At the HSE12 level, SnGe2C4Si [I-4] (remark: doubtful: it includes the strain energy of another functional's geometry) shows an energy of mixing from SnGe6Si and SnC6Si in the I-4 structure of -205.3 meV/atom.

At the r2SCAN+U level, Rb2NpO2Br4 [C2/m] shows a mean Bader basin volume (Rb) of 29.7 Å³, a mean Bader basin volume (Np) of 16.7 Å³, a mean Bader basin volume (O) of 20.3 Å³ and a mean Bader basin volume (Br) of 41.7 Å³.

According to GFN1-xTB (tight binding), CuBr3 [R-3m] has a lowest optical phonon at the zone centre (negative if imaginary) of 71.86 cm⁻¹.

According to r²SCAN, a (001) slab of Ba3Sc2Cr2As2O5 [I4/mmm] (As termination above 2 Cr and, on the other side, Ba termination above 2 O) has a mean surface energy of 1.15 J/m² and a mean tensile surface stress averaged over directions of -0.8 N/m.

At the r²SCAN level, ScTiPd6 [P4/mmm] ((001) biaxial strain, ε = +1%) shows a lattice constant a of 3.977 Å, a lattice constant c of 7.776 Å, a density of 9.873 g/cm³, a mean distance to the nearest neighbour of 2.755 Å, a shortest distance from Ti to its first shell of neighbours of 2.735 Å and a longest distance from Ti to its first shell of neighbours of 2.812 Å.

At the HSE level, SnC5ONH4SCl [P-1] shows a theoretical band gap of 3.33 eV.

According to r²SCAN, MgCu6Zn6 [Immm] has a states at the Fermi level of 0.27 per eV per atom.

According to Tersoff (force field), ordered Si0.4Ge0.6 [R3m] (external pressure of 6 GPa) has a volume of 20.2 Å³ per atom.